Simulation summary

With linear response in r2SCAN, we obtain for LaOsGe3 [I4mm] an EPC constant λ calculated with r2SCAN of 0.39.
With r2SCAN meta-GGA, we obtain for BaIr4Ga6 [P-6m2] an average Bader charge of Ba of 1.22 e, an average Bader charge of Ir of -1.15 e and an average Bader charge of Ga of 0.56 e.
Calculations on CdAlSbSe [Pmn21] with r2SCAN+rVV10 with the gap of HSE06, with independent particles yield a film extinction coefficient at 633 nm of 0.08 and a 633 nm refractive index (RI) of the film of 3.18.
Calculations on K2Pd(OH)6 [R-3] with r2SCAN meta-GGA yield a m_e* (DOS) of 2.5 m₀, an effective density of states at the conduction band edge at 300 K of 1e+20 per cm³, a CB1–CB2 separation of 0.66 eV, a m_h* of 6.2 m₀, a m_dh* of 15 m₀ and an effective valence band density of states (300 K) of 1.5e+21 per cm³.
With r2SCAN+rVV10, we obtain for monoclinic CuAgTlBr3 [P21/m] an occupation n_6s per Tl atom of 1.9, a DOS-weighted average of E − E_VBM over occupied Tl 6s states of -4.49 eV, an occupation n_6p per Tl atom of 0.9, an occupation n_4d per Ag atom of 9.9, a DOS-weighted average of E − E_VBM over occupied Ag 4d states of -2.64 eV and an occupation n_3d per Cu atom of 9.8.
With r2SCAN+rVV10, we obtain for trigonal Cs3HI2 [P-3m1] a m_h* (ab plane) of 14 m₀.
Calculations on GdIn [Pmmm] with r2SCAN meta-GGA yield an elastic stiffness constant C11 of 70.2 GPa, an elastic stiffness constant C12 of 51.4 GPa, an elastic stiffness constant C13 of 47.1 GPa, an elastic stiffness constant C22 of 66.7 GPa, an elastic stiffness constant C23 of 51.8 GPa and an elastic stiffness constant C33 of 89.1 GPa.
Calculations on tetragonal ScYAs [P4/nmm] with r2SCAN meta-GGA yield a magnetic moment per atom of 0.06 μ_B/atom.
With r2SCAN with HSE06 band edges, we obtain for a Ge_Zn center in kesterite-type CZGS (remark: further charges may be stable) a ZPL energy for electron capture by the +1 charge state of 0.98 eV, a Franck-Condon shift d_FC for capture of an electron by a center of charge +1 of 0.30 eV, a mean phonon energy ħω for electron capture at q = +1 of 35 meV, a lower bound to the Huang-Rhys S factor for electron capture at a centre in charge state +1 of 8.6, a classical barrier height E_b for radiationless electron capture at defect charge +1 of 0.38 eV and a PL band maximum ħω_max for radiative capture of a CBM electron in charge state +1 of 0.68 eV.
With r2SCAN meta-GGA, we obtain for a random alloy of Co21GeWB6 [Fm-3m] a ΔH_f of -0.12 eV/atom.
With r2SCAN meta-GGA, we obtain for tetragonal Ir3YP [I4mm] a CIELAB lightness L* of 78, an a* value of 4, a CIELAB b* of 1 and a chroma (C*_ab) of 4.
Calculations on orthorhombic CoLuCsSe3 [Cmcm] with r2SCAN+rVV10 yield a magnetic moment per atom of 0.00 μ_B/atom.